Simulation summary

Formula; Symmetry; Method; Remark; Result
Ru2Cu; P6_3/mmc; r2SCAN; -; cell volume (Z = 2) 79.03 Å³
Ag8Ga7AlO16; C2/m; r2SCANh; -; "unit-cell volume 752.6 Å³; number of formula units Z 2"
Sr2Mn2SnGe; Imma; PBEsol; not the ground state; "volume of the conventional unit cell 589.3 Å³; number of formula units Z 4"
LaBiCu2O2S2; P4mm; r2SCAN; -; volume of the conventional unit cell (8 atoms) 132.1 Å³
MgRh2Ga; P63/mmc; r2SCAN; -; conventional cell volume (Z = 2) 125.6 Å³
Al2NP; P3m1; optB88-vdW; -; "cell volume V 61.05 Å³; number of formula units Z 1"
IrPtGeSi; Pm; PBEsol; -; "volume of the conventional unit cell 122.5 Å³; number of atoms in the cell 8"
La4Bi2Te3; P-3m1; r2SCAN+D4; -; volume of the unit cell (9 atoms) 349.5 Å³